First-principles data

With PBEsol+DMFT, we obtain for SrLa<sub>2</sub>YRu (No. 123) an electronic specific heat coefficient of 10.415 mJ/(mol K²).
Calculations on Sr<sub>3</sub>V<sub>2</sub>Se<sub>7</sub> (No. 139) (at 1.5 GPa) with PBEsol+DMFT yield an electronic specific heat coefficient of 56.80 mJ/(mol K²).